Calculated properties

Within GGA-PBE, rhombohedral BiRuO3 (R3c) is found to have a formation enthalpy of -0.9 eV per atom.
Within r²SCAN, orthorhombic GdFeB2 (Pnma) is found to have a formation enthalpy of -0.4 eV per atom.
orthorhombic TlAg3Te2 (Pmmn) was studied in GGA-PBE, where its formation enthalpy equals -0.1 eV per atom.
tetragonal ThMnSi3 (I4mm) was studied in GGA-PBE, where its formation enthalpy equals -0.5 eV per atom.
CoMnO4 (C2/c) was studied in r²SCAN+U, where its formation enthalpy equals -1.3 eV per atom.
Within vdW-DF3-opt2, triclinic HgPdI3 (P-1) is found to have a formation enthalpy of -0.2 eV per atom.
orthorhombic Gd2Pt (Pnma) was studied in r²SCAN, where its formation enthalpy equals -0.9 eV per atom.
tetragonal IrZnGe (P4/nmm) (no spin) was studied in r²SCAN, where its formation enthalpy equals -0.3 eV per atom.
orthorhombic potassium metaphosphate (KPO3) (Pnma) was studied in r²SCAN, where its formation enthalpy equals -2.4 eV per atom. Experimentally, KPO3 (monoclinic, P21/c) has a formation enthalpy of -1246 kJ/mol.
Within r²SCAN, CsZnCl3 (Amm2) is found to have a formation enthalpy of -1.8 eV per atom.
orthorhombic ScFe6Ga6 (Immm) was studied in r²SCAN, where its formation enthalpy equals -0.3 eV per atom.
monoclinic NaYSi2O6 (P21/c) was studied in r²SCAN, where its formation enthalpy equals -3.2 eV per atom.